{"compound": "NaBSe2", "space_group": "C2/m", "method": "r2SCAN meta-GGA", "density [g/cm³]": 3.00, "cohesive energy [eV/atom]": 3.71}
{"compound": "Li2MgGa", "space_group": "F-43m", "method": "r2SCAN meta-GGA", "density [g/cm³]": 2.62, "cohesive energy [eV/atom]": 2.18, "states at Fermi level [per eV per atom]": 0.28}
{"compound": "ordered BaAs0.5P2.5", "space_group": "Cm", "method": "r2SCAN meta-GGA", "density [g/cm³]": 4.15, "energy above competing phases [meV/atom]": 44, "cohesive energy [eV/atom]": 3.77, "states at Fermi level [per eV per atom]": 0.01}
{"compound": "BaLaZnRuO6", "space_group": "P1", "method": "r2SCAN meta-GGA", "density [g/cm³]": 6.99, "energy above competing phases [meV/atom]": 20, "cohesive energy [eV/atom]": 5.43}